At the r2SCAN+U level, Sr2YCu2AlO7 (Ima2) shows a M_tot of 0.00 μB per formula unit.